Calculated properties

formula	symmetry	system	method	work function Φ [eV]
LaAg2	Imma	(011) surface, ending in Ag over LaAg	r²SCAN	3.41
tetragonal YRh2Sn	I4/mmm	(100) surface, 6.7 Å thick	DFT-LDA	3.96
tetragonal ThPt2Ge2	P4/nmm	(001) surface, outermost layer Pt, subsurface 2 Ge	r²SCAN	4.89
orthorhombic Sc6IrCo5	Cmmm	(010) surface, 6.6 Å thick	vdW-DF-cx	3.55
tetragonal NaAgGa6	P4/mmm	(112) surface	r²SCAN	4.15
VCdI4	-	Vac_V^{0} defect in a sheet, simulation box of 36 atoms	GGA-PBEsol	5.11
Ti8C4O3	C2/m	(001) surface, ending in Ti4CO2 over Ti4C3O	r²SCAN	2.94
tetragonal Y5MgCu4	P4/mmm	(100) surface, outermost layer 5 Y, subsurface MgCu4	r²SCAN	3.21